crystal	space group	system	functional	remark	result
barium strontium indium nitride BaSrIn₂N₂	Imma, no. 74	-	r²SCAN+SOC	-	volume 22.4 Å³/atom
Mg3NbPd12	P4/mmm	-	DFT-r2SCAN	-	plasma frequency 3.67 eV; rms Fermi velocity 2.97 ×10⁵ m/s; resistivity times mean free path 13.5 ×10⁻¹⁶ Ω m²; lowest plasma frequency 3.04 eV; highest plasma frequency 3.95 eV; resistivity times mean free path along best axis 12.0 ×10⁻¹⁶ Ω m²
BaCaPd	P21/m	on the lattice of BaCaNi	DFT-PBEsol	without LO-TO splitting	top optical phonon 187 cm-1
titanium rhodium nitride Ti₄Rh₂N	Fd3̄m, no. 227	-	DFT-r2SCAN	-	absorption of a small sphere in water (400 to 700 nm) 9.5 μm²/μm³; absorption of a small sphere in water (700 to 1350 nm) 4.8 μm²/μm³
Bi2Se3	C2/m	-	r²SCAN and r²SCAN+rVV10	-	highest polar longitudinal frequency 192 cm-1
Sr₅Ca₂Hf₇B₁₄O₄₂	R3, no. 146	-	PBE0	-	calculated least direct gap 7.87 eV; calculated band gap with spin-orbit coupling 7.81 eV; density 5.14 g/cm³; energy above competing phases 3 meV/atom
Cu2MgSnTe4	I-4	Sn on Mg's site	r²SCAN+rVV10 with HSE06 band edges	further charges may be stable	zero phonon line (electron capture at charge +2) 0.36 eV; relaxation energy (electron capture at charge +2) 0.14 eV; mean phonon energy (electron capture at charge +2) 12 meV; lower bound on the Huang Rhys factor (electron capture at charge +2) 11.8; classical barrier to nonradiative capture (electron capture at charge +2) 0.08 eV; emission peak if radiative (electron capture at charge +2) 0.22 eV
CaB₃O₆H	Pna2₁, no. 33	-	r²SCAN shifted to the HSE06 gap	-	onset of direct absorption at 1 per μm 8.01 eV; calculated onset above band gap 0.46 eV; onset of direct absorption at 10 per μm 8.51 eV; direct absorption at 589 nm 0.00 per μm; efficiency of an ideal solar cell 0.5 μm thick by direct absorption 0.0 %
ZrNb₂Ru₃ intermetallic	Cmmm, no. 65	-	DFT-r2SCAN	-	resistivity times mean free path along worst axis 15.6 ×10⁻¹⁶ Ω m²; spin polarisation of current 2 %
4H-silicon carbide	-	-0.5% biaxial strain in the (11-20) plane	DFT-PBEsol	-	energy relative to the unstrained cell 1.129 meV/atom; mean in-plane stress, positive in tension -2.775 GPa
amorphous Si0.63Mg0.37O0.459N0.781	-	-	r²SCAN+rVV10	a learned potential made the glass	density 2.898 g/cm³; Young's modulus 171 GPa; mean coordination of the cations 4.28; mean bond length 1.875 Å; formation energy -1.78 eV/atom
hexagonal MoC(101̄0) deposited on cubic Rh(110)	-	-	r²SCAN+rVV10	-	work of separation 4.68 J/m²; shortest distance across 1.91 Å; contact potential 0.79 eV